Calculated properties

Crystal, Space group, System, Theory, Result, experiment
CaSc2Se4, I422, -, LDA, lowest optical-branch frequency at the BZ center (negative for an imaginary mode) 44.56 cm-1, -
Ag₂TeBr₆, "R3̄, rhombohedral", -, HSE06+D3(BJ), lowest optical-branch frequency at the BZ center (negative for an imaginary mode) 20.30 cm-1, -
LaRhH₆, "R3̄m, rhombohedral", -, HSE06, lowest optical-branch frequency at the BZ center (negative for an imaginary mode) 79.42 cm-1, -
Zr₂AgAuZn₂, "P6̄m2, hexagonal", -, PBEsol, lowest optical-branch frequency at the BZ center (negative for an imaginary mode) 84.97 cm-1, -
CaTiB₄, "P6/mmm, hexagonal", -, SevenNet-0 (machine-learned potential), lowest optical-branch frequency at the BZ center (negative for an imaginary mode) 202.3 cm-1, -
TiSnO₄, "I4₁/amd, tetragonal", -, PET-MAD-S 1.6 (machine-learned potential), lowest optical-branch frequency at the BZ center (negative for an imaginary mode) -131.9 cm-1, -
HfTiMnCo, "P4mm, tetragonal", -, PET-OMat-S (machine-learned potential), lowest optical-branch frequency at the BZ center (negative for an imaginary mode) 106.8 cm-1, -
InAuNiSn, "P3m1, trigonal", -, PBEsol, lowest optical-branch frequency at the BZ center (negative for an imaginary mode) 101.6 cm-1; phonon-induced electrical resistivity parallel to the basal plane at 300 K 6.516 micro-ohm cm; c-axis ρe-ph at 300 K 17.99 micro-ohm cm; e-ph coupling constant 0.376; 300 K electron mean free path 11.93 nm, -
Bi₂S₃, "R3̄c, rhombohedral", -, r²SCAN+D4, lowest optical-branch frequency at the BZ center (negative for an imaginary mode) 42.34 cm-1; mean clamped-ion dielectric constant 11.82; mean long-wavelength refractive index 3.438, "Bi2S3 (orthorhombic, Pnma): electronic permittivity 10.9"
Ir2CuTa, Fm-3m, -, HSE06, lowest optical-branch frequency at the BZ center (negative for an imaginary mode) 163.0 cm-1, -
Sc₅Y₃N₈, "P4mm, tetragonal", -, PET-MAD-S 1.6 (machine-learned potential), lowest optical-branch frequency at the BZ center (negative for an imaginary mode) 93.95 cm-1, -
Sn₃SeS₅, "R3, rhombohedral", -2.25% axial strain in the [112̄0] direction, r²SCAN+D3(BJ), lowest optical-branch frequency at the BZ center (negative for an imaginary mode) 73.01 cm-1, -
Pb₇S₂Se₂Te₃, "C2/m, monoclinic", -, r2SCAN, lowest optical-branch frequency at the BZ center (negative for an imaginary mode) -29.99 cm-1, -
MoAg2Cu, I4/mmm, -, PBEsol, lowest optical-branch frequency at the BZ center (negative for an imaginary mode) 136.4 cm-1, -
C2F4, P21/c, at 2 GPa, r²SCAN+D3(BJ), lowest optical-branch frequency at the BZ center (negative for an imaginary mode) 74.55 cm-1, -
Sr₂CuO₃, "Immm, orthorhombic", -, PBEsol, lowest optical-branch frequency at the BZ center (negative for an imaginary mode) 119.1 cm-1, -
Cs₅CuO₂Te, "P4/mmm, tetragonal", under 1.5 GPa pressure, PBEsol, lowest optical-branch frequency at the BZ center (negative for an imaginary mode) 30.38 cm-1, -
Sn₃ZnO₄, "Amm2, orthorhombic", -, r²SCAN+rVV10, lowest optical-branch frequency at the BZ center (negative for an imaginary mode) 77.02 cm-1, -
YTlSSe, "P6̄m2, hexagonal", "-3.6% [0001] uniaxial strain, lateral dimensions fixed", LC-ωPBE, lowest optical-branch frequency at the BZ center (negative for an imaginary mode) 38.98 cm-1, -
Br3F, Cmc21, -, rVV10, lowest optical-branch frequency at the BZ center (negative for an imaginary mode) 11.37 cm-1, -
BeSe, "P4₂/mnm, tetragonal", -, PET-MAD-S 1.6 (machine-learned potential), "lowest optical-branch frequency at the BZ center (negative for an imaginary mode) 47.29 cm-1; orientation-averaged phonon thermal conductivity at 300 K 39.48 W m-1 K-1; κL (⊥ c, 300 K) 32.46 W m-1 K-1; phonon thermal conductivity along the c-axis at 300 K 53.53 W m-1 K-1; mean κ_lat of the monoisotopic crystal at T = 300 K 52.71 W m-1 K-1", -
AgSnP, "R3m, rhombohedral", -, HSE06, lowest optical-branch frequency at the BZ center (negative for an imaginary mode) 58.35 cm-1, -
LuSeCl, "F4̄3m, cubic", -, SevenNet-0+D3(BJ) (machine-learned potential), lowest optical-branch frequency at the BZ center (negative for an imaginary mode) 118.5 cm-1, -
YPtPdIn, F-43m, -, HSE06, lowest optical-branch frequency at the BZ center (negative for an imaginary mode) 63.95 cm-1, -